r2SCAN+rVV10 run on Pb(001) on LaAlO3(10−14) (rhombohedral perovskite structure) finished: metal–substrate distance = 2.41 angstrom